crystal; symmetry; functional; result
BiAl2S4; P4/nnc; r2SCAN+rVV10; "unit-cell volume 670.9 Å³; number of formula units Z 4"
Pt3AgCu4; P2/m; PBEsol; "volume of the unit cell (Z = 1) 108.0 Å³; volume per atom 13.50 Å³"
TiNiGeSi; Pm; SevenNet-0 (machine-learned potential); "cell volume 117.1 Å³; number of atoms in the cell 8"
Sr3CaTa2O9; P-3m1; r²SCAN; unit cell volume (15 atoms) 210.6 Å³
WTi2S6; P-31m; r²SCAN; "volume of the unit cell 167.9 Å³; number of formula units Z 1"
NiAgCu2; P2/m; PET-OMat-S (machine-learned potential); volume of the unit cell (Z = 1) 52.10 Å³
ScTiNO2; I212121; r2SCAN+rVV10; "cell volume V 213.4 Å³; number of formula units Z 4"
InGa3PSb3; Amm2; r²SCAN; "cell volume 447.9 Å³; number of formula units Z 2; volume per atom 28.00 Å³"
Sr2ZnGe2O7; P-421m; HSE06; "unit cell volume (24 atoms) 357.4 Å³; volume per atom 14.89 Å³"
Cu8Mg4Ge4SbTe15; Cm; HSEsol; volume of the unit cell (64 atoms) 1769 Å³
LaAu2ZnGe; P4/nmm; PBEsol; "unit cell volume 202.3 Å³; number of atoms in the cell 10; volume per atom 20.23 Å³"
AlB5P5As; Pm; r²SCAN; "cell volume 160.4 Å³; number of atoms in the cell 12"
TlYGeTe3; P21/m; r2SCAN+rVV10; unit cell volume (12 atoms) 405.2 Å³
ZrTiMo; P3m1; PBEsol; "cell volume V 52.44 Å³; number of atoms in the cell 3; volume per atom 17.48 Å³"
Tl2MoO6; C2/c; r²SCAN; "unit cell volume 477.7 Å³; number of formula units Z 4"
Cr3Si-type Nb3Al; -; r²SCAN; "cell volume V 139.4 Å³; number of atoms in the cell 8"
TaTe4; P4/mcc; r²SCAN; "cell volume V 303.0 Å³; number of atoms in the cell 10"
Ni2BiS; Pmma; r²SCAN; volume of the conventional unit cell (8 atoms) 146.3 Å³
YCo2Al2; I4/mmm; MACE-MPA-0 (machine-learned potential); "volume of the conventional unit cell (10 atoms) 161.0 Å³; volume per atom 16.10 Å³"
MoNbN2; P4/mmm; PBEsol; "unit-cell volume 40.68 Å³; number of formula units Z 1; volume per atom 10.17 Å³"
Ti2CrGa; P4/mmm; r²SCAN; "unit cell volume 59.24 Å³; number of atoms in the cell 4; volume per atom 14.81 Å³"
AgTcF7; P-1; r2SCAN+rVV10; "cell volume V 254.2 Å³; number of formula units Z 2"
Sc2O3; R-3c; PET-MAD-S 1.6 (machine-learned potential); "cell volume V (hexagonal axes) 349.8 Å³; number of atoms in the cell 30"
Mg4GaSn; P4/mmm; PET-MAD-S 1.6 (machine-learned potential); "volume of the conventional unit cell 144.4 Å³; number of atoms in the cell 6"